Simulation summary

Ta2W (space group Cmcm, no. 63) by r²SCAN -> n(Ta 5d) per atom summed over filled states 4.0, tantalum 5d band centre (filled states only, Fermi level at zero) -1.97 eV, n(W 5d) per atom summed over filled states 5.0, tungsten 5d band centre (filled states only, Fermi level at zero) -1.98 eV
TiPd2Au6 (space group C2/m, no. 12) by r²SCAN -> unscreened Drude plasma energy 3.85 eV, minimum unscreened plasma energy over polarizations 3.78 eV, plasmonic quality factor −ε_1/ε_2 at 633 nm 0.15, α_s (opaque sample) 36 %, light transmittance τ_v of a 10 nm layer 13 %, width of the hyperbolic region 0.00 eV
CoRhMnSn (space group Fm-3m, no. 225), random substitutional alloy by r²SCAN -> formation energy -0.37 eV atom⁻¹
HfFeC (space group P-62m, no. 189) by r²SCAN -> plasma energy ħω_p 2.59 eV, v_F,rms 3.09 ×10⁵ m/s, electrical resistivity times electron MFP 24.4 ×10⁻¹⁶ Ω m², smallest principal plasma frequency 1.47 eV, largest intraband plasma frequency 3.98 eV, product of resistivity and electron mean free path along the most favourable axis 11.4 ×10⁻¹⁶ Ω m²
Ba3Sc2MoO9 (space group P-3m1), at 600 K by r²SCAN -> lattice thermal conductivity κ_L in the a direction 2.6 W/m·K, b-direction phonon thermal conductivity k_ph 2.6 W/m·K, κ_L along c 2.7 W/m·K
Sc3InN(100)/LaOCl(001) stack by r2SCAN+rVV10 with HSE06 band edges (remark: this method failed a lab check: a barrier's change between two metals on one substrate) -> n-type Schottky barrier height 0.62 eV, p-type Schottky barrier height 4.98 eV
Ba6Sc2Al4O15 (space group P2/c, no. 13), barium monovacancy, site 4g at 0.03 0.25 0.59 by r2SCAN with HSE06 band edges (remark: further charges may be stable) -> ZPL of the conduction-band-to-defect transition (initial charge state -1) 4.08 eV, Franck-Condon shift d_FC for capture of an electron by a center of charge -1 1.44 eV, mean energy of the phonons coupled to electron capture by a center of charge -1 56 meV, lower limit on the Huang–Rhys factor for electron capture by a center of charge -1 25.9, classical energy barrier to non-radiative electron capture by the defect in charge state -1 1.20 eV, vertical emission energy for radiative electron capture by the -1 state 2.64 eV
Ca3Ag2Ge3 (space group Cmcm, no. 63) by r²SCAN -> volume-specific absorption cross-section σ_abs/V of a small sphere in H₂O (400–700 nm) 14 μm²/μm³, volume-specific absorption cross-section σ_abs/V of a small sphere in H₂O (700–1350 nm) 7.4 μm²/μm³
PdTcI6 (space group C2/m) by r2SCAN+rVV10 -> mean combined spin moment of each Tc atom and the polarization it induces 3 μ_B
Ra2EuBiO6 (space group R-3, no. 148) by r²SCAN -> mean Ra Bader volume 26.8 Å3, mean Eu Bader volume 14.4 Å3, mean Bi Bader volume 12.2 Å3, mean O Bader volume 14.6 Å3
Ca2Mg2In2N (space group I41/amd, no. 141) by r²SCAN -> n(In 5s) per atom summed over filled states 1.4, indium 5s band centre (filled states only, Fermi level at zero) -5.57 eV, n(In 5p) per atom summed over filled states 3.1, indium 5p band centre (filled states only, Fermi level at zero) -2.22 eV, n(N 2p) per atom summed over filled states 4.9, nitrogen 2p band centre (filled states only, Fermi level at zero) -2.80 eV
SmNiAs (space group P-6m2, no. 187) by r²SCAN -> n(Sm 5d) per atom summed over filled states 2.2, samarium 5d band centre (filled states only, Fermi level at zero) -2.64 eV, n(Ni 3d) per atom summed over filled states 8.9, nickel 3d band centre (filled states only, Fermi level at zero) -1.70 eV, n(As 4s) per atom summed over filled states 1.5, arsenic 4s band centre (filled states only, Fermi level at zero) -11.47 eV
orthorhombic LaGaO3 (space group Pnma, no. 62), +4.5% shear strain between [001] and [010] by DD-RSH-CAM -> calculated minimum direct band gap 6.770 eV [experiment: unstrained LaGaO3 (orthorhombic perovskite, Pnma): band gap = 4.4 eV]
Sr2Rh5InB2 (space group P4/mbm, no. 127) by r²SCAN -> CIE L* 73, CIE 1976 a* coordinate 1, yellowness (b*) 6, CIE 1976 a,b chroma 6
MnVO4 (space group Imma, no. 74), neutral manganese monovacancy by r2SCAN+U -> vacancy-induced Δμ_tot 1 μ_B
Mg3Zn2O5 (space group R-3m), at 4 GPa by r²SCAN -> κ_l,avg (300 K) 13.15 W/m·K, κ_lat ⊥ c at 300 K 15.34 W/m·K, κ_ph ∥ c at 300 K 8.772 W/m·K, average κ_L at 300 K (isotopically pure) 13.62 W/m·K
B1 CeTe by r2SCAN+rVV10 -> unscreened Drude plasma energy 4.18 eV, lowest plasmon energy 10.41 eV, plasmonic quality factor −ε_1/ε_2 at 633 nm 0.61, α_s (opaque sample) 53 %, light transmittance τ_v of a 10 nm layer 77 %, mean imaginary part of the interband dielectric function from 800 to 2500 nm 14
Sn2GeTe3 (space group P3m1) by r²SCAN -> compression modulus 30 GPa
Sc3AuSi3 (space group C2/m, no. 12) by r²SCAN -> unscreened Drude plasma energy 2.17 eV, minimum unscreened plasma energy over polarizations 1.89 eV, lowest plasmon energy 15.56 eV, α_s (opaque sample) 48 %, light transmittance τ_v of a 10 nm layer 26 %, width of the hyperbolic region 0.00 eV
L12 LaPd3 (space group Pm-3m) by GGA-PBE -> formation energy -0.80 eV atom⁻¹
TlFeBr4 (space group Pnna) by r2SCAN+U+rVV10 -> conduction-band effective mass 17.00 m₀
LaVN3 (space group P1) by r²SCAN -> longitudinal e_max 3.04 C/m2, maximum longitudinal piezoelectric coefficient d_33* 26.5 pC/N, highest piezoelectric d constant for shear deformation 35.6 pC/N, hydrostatic piezoelectric strain coefficient (magnitude) 20.5 pC/N, largest longitudinal piezoelectric voltage constant 96.5 mV m/N, max. coupling kt² 21.1 %
VS (space group P63/mmc, no. 194) by harmonic phonons (r2SCAN, with PBEsol+U's Born charges) -> upper-to-lower edge frequency ratio of the lowest phonon band gap (r2SCAN, 1 if no gap) 1.13, harmonic ρc_v(298 K) from r2SCAN 2.338 MJ/(m³·K)
InPuF6 (space group Fm-3m, no. 225) by r2SCAN+U -> n(In 5s) per atom summed over filled states 0.4, barycentre of the filled part of the In 5s band referenced to the valence band edge E_v -8.03 eV, n(In 5p) per atom summed over filled states 0.5, barycentre of the filled part of the In 5p band referenced to the valence band edge E_v -6.40 eV, n(Pu 6d) per atom summed over filled states 0.8, barycentre of the filled part of the Pu 6d band referenced to the valence band edge E_v -5.58 eV